Simulation summary

NpCu₂Ge₂ (space group I4/mmm)
functional: r2SCAN
unit cell volume (10 atoms): 169.8 Å³

WC-type molybdenum mononitride (space group P6̄m2)
functional: r2SCAN
unit-cell volume: 20.24 Å³
number of atoms in the cell: 2
volume per atom: 10.12 Å³

NaCl-type protactinium monocarbide
functional: r2SCAN
unit cell volume: 131.6 Å³
number of formula units Z: 4

In3GaTe4 (space group I422)
functional: r2SCAN
unit-cell volume: 515.6 Å³
number of formula units Z: 2

CsNaMnF₅ (space group Amm2)
functional: r2SCAN+U
volume of the unit cell (Z = 2): 297.4 Å³
volume per atom: 18.59 Å³

Tl3NbO4 (space group Imm2)
functional: r2SCAN+rVV10
volume of the conventional unit cell: 327.4 Å³
number of formula units Z: 2

Cd₂HgMgS₄ (space group Pmm2)
functional: r2SCAN+D3(BJ)+SOC
volume of the unit cell: 194.8 Å³
number of formula units Z: 1

SnReS₂Se₂ (space group P6̄m2)
functional: LDA
unit cell volume: 122.5 Å³
number of atoms in the cell: 6

Sr₂PAt (space group R3̄m)
functional: LAK
unit cell volume (hexagonal axes, 12 atoms): 441.7 Å³

CdZn4S4Se (space group R3m)
functional: PBEsol
unit-cell volume (hexagonal axes): 623.6 Å³
number of atoms in the cell: 30
volume per atom: 20.79 Å³

LuTaSe₄ (space group P2/c)
functional: HSE06
volume of the unit cell: 293.4 Å³
number of atoms in the cell: 12
volume per atom: 24.45 Å³

BaRh2B2 (space group Fddd)
functional: r2SCAN
conventional cell volume: 639.6 Å³
number of formula units Z: 8

Er₅In₂Sb₂ (space group Cmce)
functional: r2SCAN+rVV10
volume of the unit cell (Z = 4): 976.3 Å³

AuAg2Sn (space group P-6m2)
functional: PBEsol+D3(BJ)
unit cell volume: 72.03 Å³
number of formula units Z: 1

Ce₂Tl (space group I4/mcm)
functional: r2SCAN
volume of the conventional unit cell: 397.3 Å³
number of formula units Z: 4

wurtzite InN (space group P63mc)
functional: PBEsol
conventional cell volume: 62.10 Å³
number of formula units Z: 2